First-principles data

With r²SCAN+rVV10 with HSE06 band edges, we obtain for Sb on the Te site (Sb_Te) in Ga₂InTe₃ in C2/m (4i site at (0.16, 0, 0.69), under the growth conditions most favorable for the defect) a defect formation energy with EF halfway between the VBM and CBM of 0.26 eV.

With DD-PBE0, we obtain for BaNaSeF in P4/nmm (cell parameters taken from NaBaTeF) a calculated lowest direct bandgap of 3.953 eV.

Calculations on Ag₂SrTe₂ in P-3m1 with HSE06 hybrid DFT yield a calculated smallest direct band-gap energy Eg,dir of 1.77 eV, a calculated Eg (with SOC) of 1.51 eV and a calculated direct band gap with SOC of 1.51 eV.

With r2SCAN meta-GGA, we obtain for Zn₂Ca₂BaGe₂ in R-3m a principal EFG component Vzz at the Ge site of -5.74 ×10²¹ V/m², a η of the EFG at Ge of 0.00, a Ge quadrupolar coupling magnitude of 27.2 MHz and a highest nuclear quadrupole resonance frequency of germanium of 4.53 MHz.